Simulation summary

orthorhombic Ag1 Cu1 Zn1 in No. 44 by r²SCAN => interband imaginary permittivity ε″ at 0.5 eV 14, interband imaginary permittivity ε″ at 0.75 eV 16, interband imaginary permittivity ε″ at 1 eV 31, interband imaginary permittivity ε″ at 1.25 eV 16, interband imaginary permittivity ε″ at 1.5 eV 6.6, interband imaginary permittivity ε″ at 2 eV 2.0
hexagonal C1 Cd1 Ti2 in No. 194 by r²SCAN => interband imaginary permittivity ε″ at 0.5 eV 45, interband imaginary permittivity ε″ at 0.75 eV 29, interband imaginary permittivity ε″ at 1 eV 24, interband imaginary permittivity ε″ at 1.25 eV 12, interband imaginary permittivity ε″ at 1.5 eV 16, interband imaginary permittivity ε″ at 2 eV 13
Sc3AuGa5 in P-62m by r²SCAN => interband imaginary permittivity ε″ at 0.5 eV 18, interband imaginary permittivity ε″ at 0.75 eV 22, interband imaginary permittivity ε″ at 1 eV 26, interband imaginary permittivity ε″ at 1.25 eV 22, interband imaginary permittivity ε″ at 1.5 eV 22, interband imaginary permittivity ε″ at 2 eV 31
monoclinic Ag1 Au4 Pd3 in No. 12 by r²SCAN => interband imaginary permittivity ε″ at 3 eV 10, interband imaginary permittivity ε″ at 5 eV 4.8
tetragonal In2 Sc1 Sn1 in No. 123 by r²SCAN => interband imaginary permittivity ε″ at 3 eV 15, interband imaginary permittivity ε″ at 5 eV 6.8
tetragonal La2 Ni2 Sb1 in No. 127 by r²SCAN => interband imaginary permittivity ε″ at 0.5 eV 46, interband imaginary permittivity ε″ at 0.75 eV 34, interband imaginary permittivity ε″ at 1 eV 33, interband imaginary permittivity ε″ at 1.25 eV 37, interband imaginary permittivity ε″ at 1.5 eV 32, interband imaginary permittivity ε″ at 2 eV 20
HfMoN2 in Pnma by r²SCAN => interband imaginary permittivity ε″ at 3 eV 14, interband imaginary permittivity ε″ at 5 eV 7.3
orthorhombic Cu1 Hf6 Zn5 in No. 71 by r²SCAN => interband imaginary permittivity ε″ at 3 eV 14, interband imaginary permittivity ε″ at 5 eV 8.8
Pd3BBi in Pm-3m by r²SCAN => interband imaginary permittivity ε″ at 0.5 eV 19, interband imaginary permittivity ε″ at 0.75 eV 37, interband imaginary permittivity ε″ at 1 eV 22, interband imaginary permittivity ε″ at 1.25 eV 14, interband imaginary permittivity ε″ at 1.5 eV 13, interband imaginary permittivity ε″ at 2 eV 12
tetragonal Mg4 Pt2 Y1 in No. 136 by r²SCAN => interband imaginary permittivity ε″ at 3 eV 7.2, interband imaginary permittivity ε″ at 5 eV 5.0
monoclinic Ba1 Ce1 Cu1 S4 in No. 11 by r²SCAN => interband imaginary permittivity ε″ at 3 eV 2.2, interband imaginary permittivity ε″ at 5 eV 5.7
tetragonal La4 Ni1 in No. 87 by r²SCAN => interband imaginary permittivity ε″ at 3 eV 11, interband imaginary permittivity ε″ at 5 eV 4.0